{"compound": "Ni4YbCaGe2", "space_group": "P-6m2", "method": "r2SCAN", "avg. Bader charge (Ca) [e]": 1.39, "avg. Bader charge (Yb) [e]": 1.43, "avg. Bader charge (Ni) [e]": -0.51, "avg. Bader charge (Ge) [e]": -0.39}
{"compound": "Cu3Y7Te12", "space_group": "P1", "method": "r2SCAN+rVV10", "avg. Bader charge (Y) [e]": 1.84, "avg. Bader charge (Cu) [e]": 0.20, "avg. Bader charge (Te) [e]": -1.12}
{"compound": "ordered Zr0.5Ti2.5Co2", "space_group": "P4/mmm", "method": "r2SCAN", "avg. Bader charge (Zr) [e]": -0.09, "avg. Bader charge (Ti) [e]": 1.12, "avg. Bader charge (Co) [e]": -1.37}
{"compound": "Ga2NiAc3O9", "space_group": "P-3m1", "method": "r2SCAN+U", "avg. Bader charge (Ni) [e]": 1.42, "avg. Bader charge (Ga) [e]": 1.99, "avg. Bader charge (Ac) [e]": 2.29, "avg. Bader charge (O) [e]": -1.36}
{"compound": "TlLiSeO4", "space_group": "P6_3", "method": "r2SCAN", "avg. Bader charge (Li) [e]": 0.91, "avg. Bader charge (Tl) [e]": 0.84, "avg. Bader charge (Se) [e]": 2.99, "avg. Bader charge (O) [e]": -1.19}
{"compound": "Cu2NiO4", "space_group": "I41/a", "method": "r2SCAN+U", "avg. Bader charge (Cu) [e]": 1.20, "avg. Bader charge (Ni) [e]": 1.42, "avg. Bader charge (O) [e]": -0.96}
{"compound": "Pt3Pd4Hf", "space_group": "Immm", "method": "r2SCAN", "avg. Bader charge (Hf) [e]": 1.97, "avg. Bader charge (Pd) [e]": -0.08, "avg. Bader charge (Pt) [e]": -0.55}
{"compound": "In2MgBa8", "space_group": "Immm", "method": "r2SCAN", "avg. Bader charge (Ba) [e]": 0.77, "avg. Bader charge (Mg) [e]": -1.70, "avg. Bader charge (In) [e]": -2.24}
{"compound": "InPd2Sr8", "space_group": "C2/m", "method": "r2SCAN", "avg. Bader charge (Sr) [e]": 0.98, "avg. Bader charge (Pd) [e]": -2.60, "avg. Bader charge (In) [e]": -2.67}
{"compound": "LaCrFeP2", "space_group": "I-4m2", "method": "r2SCAN", "avg. Bader charge (La) [e]": 1.51, "avg. Bader charge (Cr) [e]": 0.83, "avg. Bader charge (Fe) [e]": 0.27, "avg. Bader charge (P) [e]": -1.30}
{"compound": "P6Cl18N4", "space_group": "P2_1/m", "method": "r2SCAN+rVV10", "avg. Bader charge (P) [e]": 3.07, "avg. Bader charge (N) [e]": -2.13, "avg. Bader charge (Cl) [e]": -0.55}
{"compound": "MgHf2Zn2", "space_group": "P4/mbm", "method": "r2SCAN", "avg. Bader charge (Mg) [e]": 1.48, "avg. Bader charge (Hf) [e]": 0.99, "avg. Bader charge (Zn) [e]": -1.73}
{"compound": "PrOF", "space_group": "R-3m", "method": "r2SCAN", "avg. Bader charge (Pr) [e]": 2.28, "avg. Bader charge (O) [e]": -1.42, "avg. Bader charge (F) [e]": -0.86}
{"compound": "RuNi2ScB", "space_group": "P4/mmm", "method": "r2SCAN", "avg. Bader charge (Sc) [e]": 1.62, "avg. Bader charge (Ni) [e]": -0.29, "avg. Bader charge (Ru) [e]": -0.66, "avg. Bader charge (B) [e]": -0.37}
{"compound": "Al2Au5Mn", "space_group": "Pbam", "method": "r2SCAN", "avg. Bader charge (Mn) [e]": 1.02, "avg. Bader charge (Au) [e]": -0.92, "avg. Bader charge (Al) [e]": 1.80}
{"compound": "Zn2AgF5", "space_group": "Cmcm", "method": "r2SCAN", "avg. Bader charge (Ag) [e]": 0.80, "avg. Bader charge (Zn) [e]": 1.52, "avg. Bader charge (F) [e]": -0.77}
{"compound": "SnLa2Se", "space_group": "Cmcm", "method": "r2SCAN+rVV10", "avg. Bader charge (La) [e]": 1.41, "avg. Bader charge (Sn) [e]": -1.31, "avg. Bader charge (Se) [e]": -1.52}
{"compound": "IrBr2Cl2", "space_group": "P2/m", "method": "r2SCAN+rVV10", "avg. Bader charge (Ir) [e]": 0.97, "avg. Bader charge (Br) [e]": -0.14, "avg. Bader charge (Cl) [e]": -0.35}
{"compound": "C15H18O2", "space_group": "P-1", "method": "r2SCAN+rVV10", "avg. Bader charge (C) [e]": 0.09, "avg. Bader charge (H) [e]": 0.06, "avg. Bader charge (O) [e]": -1.24}
{"compound": "FeFrS2", "space_group": "C2/c", "method": "r2SCAN+rVV10", "avg. Bader charge (Fr) [e]": 0.84, "avg. Bader charge (Fe) [e]": 1.12, "avg. Bader charge (S) [e]": -0.98}
{"compound": "Sn3Ir2Zr3", "space_group": "P-62m", "method": "r2SCAN", "avg. Bader charge (Zr) [e]": 1.58, "avg. Bader charge (Ir) [e]": -1.76, "avg. Bader charge (Sn) [e]": -0.41}
{"compound": "K4AgPu3Se8", "space_group": "R-3m", "method": "r2SCAN+rVV10", "avg. Bader charge (K) [e]": 0.79, "avg. Bader charge (Ag) [e]": 0.44, "avg. Bader charge (Pu) [e]": 1.81, "avg. Bader charge (Se) [e]": -1.13}
{"compound": "CrB-type PtTh", "method": "r2SCAN", "avg. Bader charge (Th) [e]": 1.81, "avg. Bader charge (Pt) [e]": -1.81}
{"compound": "InNi2Tb2", "space_group": "P4/mbm", "method": "r2SCAN", "avg. Bader charge (Tb) [e]": 1.40, "avg. Bader charge (Ni) [e]": -1.06, "avg. Bader charge (In) [e]": -0.67}
{"compound": "PdAg4F7", "space_group": "P1", "method": "r2SCAN", "avg. Bader charge (Ag) [e]": 0.89, "avg. Bader charge (Pd) [e]": 1.32, "avg. Bader charge (F) [e]": -0.70}
{"compound": "AuPd2V", "space_group": "Cmcm", "method": "r2SCAN", "avg. Bader charge (V) [e]": 1.29, "avg. Bader charge (Pd) [e]": -0.35, "avg. Bader charge (Au) [e]": -0.58}
{"compound": "CrMn2Rh", "space_group": "P4/mmm", "method": "r2SCAN", "avg. Bader charge (Cr) [e]": 0.35, "avg. Bader charge (Mn) [e]": 0.42, "avg. Bader charge (Rh) [e]": -1.19}
{"compound": "GaCrMoO6", "space_group": "P42nm", "method": "r2SCAN+U", "avg. Bader charge (Ga) [e]": 2.06, "avg. Bader charge (Cr) [e]": 1.93, "avg. Bader charge (Mo) [e]": 2.97, "avg. Bader charge (O) [e]": -1.16}
{"compound": "NpHTeI", "space_group": "R3m", "method": "r2SCAN+rVV10", "avg. Bader charge (Np) [e]": 1.72, "avg. Bader charge (H) [e]": -0.57, "avg. Bader charge (Te) [e]": -0.63, "avg. Bader charge (I) [e]": -0.52}
{"compound": "Ce7Li8Ge10", "space_group": "Cmmm", "method": "r2SCAN", "avg. Bader charge (Li) [e]": 0.84, "avg. Bader charge (Ce) [e]": 1.39, "avg. Bader charge (Ge) [e]": -1.64}
{"compound": "ZnCu3Ca2P4", "space_group": "P-4m2", "method": "r2SCAN", "avg. Bader charge (Ca) [e]": 1.44, "avg. Bader charge (Cu) [e]": 0.12, "avg. Bader charge (Zn) [e]": 0.56, "avg. Bader charge (P) [e]": -0.95}
{"compound": "Nb4Ge2C", "space_group": "Pbam", "method": "r2SCAN", "avg. Bader charge (Nb) [e]": 0.99, "avg. Bader charge (Ge) [e]": -1.04, "avg. Bader charge (C) [e]": -1.89}